r²SCAN run on Ti3Ni2Ga4 (No. 12) finished: convex hull distance ΔE_hull = 18 meV atom⁻¹, cohesive energy (E_coh) = 4.39 eV/atom, Fermi-level density of states = 0.49 per eV per atom, unrenormalized Sommerfeld coefficient γ_0 = 10.35 mJ/(mol K²), density ρ = 6.96 g/cm3
r²SCAN run on NiCo2Te4 (C2/m) finished: convex hull distance ΔE_hull = 59 meV atom⁻¹, cohesive energy (E_coh) = 3.43 eV/atom, Fermi-level density of states = 0.36 per eV per atom, unrenormalized Sommerfeld coefficient γ_0 = 6.02 mJ/(mol K²), density ρ = 8.09 g/cm3, formation energy per atom including spin-orbit coupling = -0.114 eV/atom
r²SCAN run on Ta4FeB (No. 124) finished: convex hull distance ΔE_hull = 86 meV atom⁻¹, cohesive energy (E_coh) = 7.37 eV/atom, Fermi-level density of states = 0.49 per eV per atom, unrenormalized Sommerfeld coefficient γ_0 = 6.96 mJ/(mol K²), density ρ = 14.88 g/cm3, formation energy per atom including spin-orbit coupling = -0.266 eV/atom
r²SCAN run on MgGa4Sn (No. 2) finished: convex hull distance ΔE_hull = 113 meV atom⁻¹, cohesive energy (E_coh) = 2.69 eV/atom, Fermi-level density of states = 0.31 per eV per atom, unrenormalized Sommerfeld coefficient γ_0 = 4.32 mJ/(mol K²), density ρ = 5.54 g/cm3, formation energy per atom including spin-orbit coupling = 0.034 eV/atom
r²SCAN run on RuIrGe2 (No. 26) finished: convex hull distance ΔE_hull = 25 meV atom⁻¹, cohesive energy (E_coh) = 5.58 eV/atom, Fermi-level density of states = 0.30 per eV per atom, unrenormalized Sommerfeld coefficient γ_0 = 2.84 mJ/(mol K²), density ρ = 12.23 g/cm3, formation energy per atom including spin-orbit coupling = -0.268 eV/atom
r²SCAN run on Y5N (No. 166) finished: convex hull distance ΔE_hull = 69 meV atom⁻¹, cohesive energy (E_coh) = 4.82 eV/atom, Fermi-level density of states = 0.70 per eV per atom, unrenormalized Sommerfeld coefficient γ_0 = 9.90 mJ/(mol K²), density ρ = 4.67 g/cm3
r²SCAN run on Y4FeTe (No. 62) finished: convex hull distance ΔE_hull = 71 meV atom⁻¹, cohesive energy (E_coh) = 4.37 eV/atom, Fermi-level density of states = 0.69 per eV per atom, unrenormalized Sommerfeld coefficient γ_0 = 9.84 mJ/(mol K²), density ρ = 5.53 g/cm3, formation energy per atom including spin-orbit coupling = -0.463 eV/atom
r²SCAN run on Mg3MnTa2N6 (No. 12) finished: convex hull distance ΔE_hull = 45 meV atom⁻¹, cohesive energy (E_coh) = 5.59 eV/atom, Fermi-level density of states = 0.10 per eV per atom, unrenormalized Sommerfeld coefficient γ_0 = 2.8 mJ/(mol K²), density ρ = 7.54 g/cm3, formation energy per atom including spin-orbit coupling = -1.167 eV/atom